Calculated properties

PBEsol run on Ba2LiNbO6 (Fm-3m, #225) finished: conventional cell volume = 541.4 Å³, number of formula units Z = 4
PBEsol run on BiInO2Sc (I4mm, #107) finished: conventional cell volume (10 atoms) = 179.6 Å³
r2SCAN+rVV10 run on tetragonal Cl5CsPb2 finished: conventional cell volume = 947.2 Å³, number of atoms in the cell = 32
LAK run on cubic perovskite Br3CdCs finished: conventional cell volume = 175.3 Å³, number of atoms in the cell = 5
r2SCAN run on OZn (R3m, #160) finished: conventional cell volume (hexagonal axes) = 213.9 Å³, number of atoms in the cell = 18, volume per atom = 11.88 Å³
PBE run on NbPt3 (P63/mmc) finished: conventional cell volume = 127.6 Å³, number of formula units Z = 2
PET-OMat-S (machine-learned potential) run on PtCu3 (Pmmm) finished: conventional cell volume (4 atoms) = 51.55 Å³
PBE+U run on TiSiO4 (F-43m) finished: conventional cell volume = 504.3 Å³, number of formula units Z = 4
BEEF-vdW run on BaNiSi (P4/nmm, #129) finished: conventional cell volume (6 atoms) = 164.2 Å³
r2SCAN+D3(BJ)-ATM+SOC run on S8Sn2TaZr (C2/m, #12) finished: conventional cell volume = 557.1 Å³, number of formula units Z = 2, volume per atom = 23.21 Å³
r2SCAN run on Cu2Se3Si (Cc, #9) finished: conventional cell volume (Z = 4) = 496.1 Å³
PET-OMAD-S (machine-learned potential) run on Ag6In (C2/m, #12) finished: conventional cell volume = 241.1 Å³, number of atoms in the cell = 14
PBEsol run on Ru2Co2Ni (R3m) finished: conventional cell volume (hexagonal axes, Z = 3) = 177.4 Å³, volume per atom = 11.83 Å³
r2SCANh run on CdHg4SeTe4 (Imm2) finished: conventional cell volume = 675.5 Å³, number of formula units Z = 2
LDA run on fcc Co (remark: doubtful) finished: conventional cell volume (4 atoms) = 38.35 Å³, volume per atom = 9.588 Å³
optB88-vdW run on beta-GaSe (P63/mmc) finished: conventional cell volume = 204.1 Å³, number of formula units Z = 4, volume per atom = 25.51 Å³
PET-OMat-S (machine-learned potential) run on Ti2CuZn (I4/mmm) finished: conventional cell volume = 119.7 Å³, number of atoms in the cell = 8, volume per atom = 14.96 Å³
PBEsol run on AlN2Sc (R-3m, #166) finished: conventional cell volume (hexagonal axes) = 233.6 Å³, number of formula units Z = 6
r2SCAN+rVV10 run on As6Mn7Mo (Cm, #8) finished: conventional cell volume (Z = 2) = 462.0 Å³
PBEsol run on Sc2ZnSb4 (P-4m2) finished: conventional cell volume (7 atoms) = 163.5 Å³
r2SCAN run on Sn4Y (I4/m, #87) finished: conventional cell volume (10 atoms) = 259.9 Å³, volume per atom = 25.99 Å³
HSE06 run on CuKO (Cmcm, #63) finished: conventional cell volume = 264.7 Å³, number of atoms in the cell = 12
r2SCAN+U run on BaO8V3 (P2_1/m, #11) finished: conventional cell volume = 323.5 Å³, number of formula units Z = 2, volume per atom = 13.48 Å³
r2SCAN+rVV10 run on Li2B2S5 (C2/c) finished: conventional cell volume (Z = 4) = 547.6 Å³